Calculated properties

Calculations on Fe2CrCSn in P4/mmm with PET-OMat-S (machine-learned potential) yield a V/N of 11.8 Å³ per atom.

With DFT (LDA), we obtain for Sc2InYN4 in P2/m (remark: doubtful: it includes the strain energy of another functional's geometry) a ΔEf of -1.62 eV/atom.

Calculations on the (001) surface of Dy2Al3Si2 in C2/m (ending in half a plane of Al over Al and Dy) with DFT-r2SCAN yield a Δz of surface Al (positive away from the slab center) of -0.06 Å.

Calculations on ScRhPtSn in I-4m2 with DFT-r2SCAN yield a modulus of elasticity in shear of 65.5 GPa, an elastic modulus (E) of 174 GPa, a lateral contraction ratio ν of 0.33, a theoretical density of 11.4 g/cm^3, a bulk modulus of 168 GPa and a universal elastic anisotropy (AU) of 0.62.